First-principles data

1. Ni9Al3C in P4/mmm: PBE volume of the conventional unit cell (Z = 1) 144.8 Å³, volume per atom 11.14 Å³
2. monoclinic Ga2AsSb in P2_1: PBEsol volume of the conventional unit cell 164.2 Å³, number of formula units Z 2
3. cubic ZrNi4Sb in F-43m: PET-OMat-S (machine-learned potential) volume of the conventional unit cell (24 atoms) 334.3 Å³
4. B2 ZrRu in Pm-3m: PET-OMAD-S (machine-learned potential) volume of the conventional unit cell 33.68 Å³, number of formula units Z 1, volume per atom 16.84 Å³
5. triclinic Fe3SiO6F in P1: r2SCAN+U volume of the conventional unit cell (Z = 1) 125.6 Å³
6. tetragonal LaRh2Ge2 in I4/mmm: PBEsol volume of the conventional unit cell 182.0 Å³, number of formula units Z 2
7. orthorhombic TaTi3Co2 in Fmm2: PET-OMAD-S (machine-learned potential) volume of the conventional unit cell 345.6 Å³, number of atoms in the cell 24
8. orthorhombic AlZrF7 in Imma: PBE volume of the conventional unit cell (36 atoms) 576.7 Å³, volume per atom 16.02 Å³
9. tetragonal BaNi2P2 in I4/mmm: r²SCAN volume of the conventional unit cell (10 atoms) 183.7 Å³, volume per atom 18.37 Å³
10. monoclinic TiYTa2O8 in C2: MACE-MPA-0 (machine-learned potential) volume of the conventional unit cell 287.5 Å³, number of formula units Z 2
11. hexagonal GaP: PBE+D3 volume of the conventional unit cell (Z = 2) 83.71 Å³
12. tetragonal Na2TeO4 in I4/mmm: SCAN+rVV10 (remark: doubtful: the cell isn't fully relaxed) volume of the conventional unit cell (Z = 2) 178.2 Å³, volume per atom 12.73 Å³
13. tetragonal Li2MnCl5 in I4/m: r2SCAN+U+rVV10 volume of the conventional unit cell (16 atoms) 325.4 Å³
14. Ba4SbN4 in C2: r2SCAN+rVV10 volume of the conventional unit cell (Z = 4) 942.1 Å³, volume per atom 26.17 Å³
15. trigonal MgCd2ZnO4 in P3m1: r²SCAN volume of the conventional unit cell 111.8 Å³, number of atoms in the cell 8
16. tetragonal Zr4RuPd in P4/mmm: PBEsol volume of the conventional unit cell 113.5 Å³, number of atoms in the cell 6, volume per atom 18.92 Å³